First-principles data

Au3FeTi4 (P4/mmm, No. 123), under biaxial strain of +1.5% in the (110) plane / TM / density of states within about 0.2 eV of the Fermi energy 1.115 states/eV per atom
In3Ba4Ge (Pmm2, No. 25) / r2SCAN / bulk elastic modulus 25 GPa
Be2BaSi2O7 (Pmn2_1, No. 31), missing Ba atom / r²SCAN with HSE06 band edges / 300 K emission peak width (FWHM) for capture of a CBM electron by the -1 charge state 0.86 eV
In0.6875Al0.3125P/InAs0.25P0.75 on InP(001) / HSE06 + spin-orbit coupling / conduction band discontinuity ΔEc (positive if higher in InAs0.25P0.75) -0.533 eV / valence band discontinuity ΔEv (positive if higher in In0.6875Al0.3125P) -0.208 eV / calculated energy gap of In0.6875Al0.3125P 1.835 eV / calculated energy gap of InAs0.25P0.75 1.094 eV
MoGeO2 (C2/m, No. 12) / LDA+U / calculated energy band gap 0.0 eV
Bi4KF13 (I-4, No. 82), S substituting for F, Wyckoff position 8g (0.12, 0.77, 0.28), chemical potential limit giving the lowest defect formation energy / r²SCAN with HSE06 band edges (remark: further charges may be stable) / defect formation energy at mid-gap 1.61 eV
rutile MnF2 (P42/mnm) / rVV10 / bulk elastic modulus 92 GPa; vs measured: bulk modulus = 85 GPa (rutile, 298 K, pressure derivative fixed at 4.2, high-pressure X-ray diffraction)
C15H10MnO7 (C2/c) / r²SCAN+rVV10 / formation enthalpy -0.5 eV per atom
Be2Ge (Fm-3m, No. 225) / rSCAN / density of states within about 0.2 eV of the Fermi energy 0.073 states/eV per atom
CoPtF6 (P-31c), at 300 K / r²SCAN+U / percentage ratio of third-order to harmonic forces under classical thermal sampling 17 / percent of heat-carrying phonon scattering due to four-phonon processes 9 / tunnelling contribution as a percentage of thermal conductivity 6
tungstenite (tungsten(IV) sulfide) (P6_3/mmc, No. 194), Nb–vacancy complex (Nb_W–V_S) / r2SCAN / binding energy (Nb_W^{-} + V_S^{0} ⇌ (Nb_W-V_S)^{-}, energy cost of separating the pair) 0.07 eV
RuCs2F8 (C2/m, No. 12) / HSE06 / calculated Eg^dir 3.42 eV